Simulation summary

formula  symmetry  method  result  experiment
CaLa3Au4  I4/mmm, No. 139  r²SCAN  G 17.0 GPa; tensile modulus 47.0 GPa; negative ratio of transverse to axial strain 0.38; density ρ 9.90 g/cm^3; bulk modulus 67.8 GPa  -
DyCoGa5  P4/mmm, No. 123  r²SCAN  G 63 GPa; tensile modulus 156 GPa  -
Ni7Si8  P2/m, No. 10  r²SCAN  G 86.1 GPa; tensile modulus 223 GPa; negative ratio of transverse to axial strain 0.30; density ρ 5.76 g/cm^3; bulk modulus 179 GPa; universal anisotropy 0.21  -
YTa2CrC4  Cmcm, No. 63  r²SCAN  G 124 GPa; tensile modulus 317 GPa; negative ratio of transverse to axial strain 0.28; density ρ 9.45 g/cm^3; bulk modulus 235 GPa; universal anisotropy 0.57  -
SrMg2Pt2  I4/mmm, No. 139  r²SCAN  G 31.0 GPa; tensile modulus 81.9 GPa; negative ratio of transverse to axial strain 0.32; density ρ 8.10 g/cm^3; bulk modulus 75.4 GPa; universal anisotropy 0.11  -
Lu2CdO4  Fd-3m, No. 227  r²SCAN  G 56 GPa; tensile modulus 147 GPa  -
K2SnSe3  P-1, No. 2  r2SCAN+rVV10  G 8.1 GPa; tensile modulus 21.0 GPa; negative ratio of transverse to axial strain 0.30; density ρ 3.69 g/cm^3; bulk modulus 16.6 GPa; universal anisotropy 1.6  density = 3.53 g/cm³ (triclinic, single crystal, calculated from X-ray cell)
Bi2OSe2  P4/nmm, No. 129  r²SCAN  G 21 GPa; tensile modulus 56 GPa  -
Cu20O8(NO4)(AsO4)7  P1, No. 1  r2SCAN+U  G 42 GPa; tensile modulus 109 GPa  -
L12 PdPt3  -  r²SCAN  G 60.4 GPa; tensile modulus 167 GPa; negative ratio of transverse to axial strain 0.38; density ρ 18.9 g/cm^3; bulk modulus 240 GPa; universal anisotropy 0.41  -
YAlTe3  Cmc21  r2SCAN+rVV10  G 13 GPa; tensile modulus 33 GPa  -
Hf2GaBi3  P-4m2  r²SCAN  G 51.4 GPa; tensile modulus 129 GPa; negative ratio of transverse to axial strain 0.25; density ρ 12.1 g/cm^3; bulk modulus 86.4 GPa; universal anisotropy 0.35  -
Sm3Ir4Sn13  Pm-3n, No. 223  r²SCAN  G 55.6 GPa; tensile modulus 141 GPa; negative ratio of transverse to axial strain 0.26; density ρ 9.97 g/cm^3; bulk modulus 99.4 GPa; universal anisotropy 0.11  -
Ca3Au2Bi2  Immm  r2SCAN+rVV10  G 12 GPa; tensile modulus 32 GPa  -
MgV5O10  P1, No. 1  r2SCAN+U  G 64.0 GPa; tensile modulus 168 GPa; negative ratio of transverse to axial strain 0.32; density ρ 4.14 g/cm^3; bulk modulus 147 GPa; universal anisotropy 0.93  -
UPt5Cd2  P4/mmm, No. 123  r²SCAN  G 50 GPa; tensile modulus 137 GPa  -